According to r2SCAN+rVV10, against HSE06's band edges, substitutional Rb on the Sr site in Sr3Po2Br2 [R-3m, #166] has a photon energy at the acceptor emission maximum of 1.64 eV and a classical barrier for nonradiative carrier capture of 1.49 eV.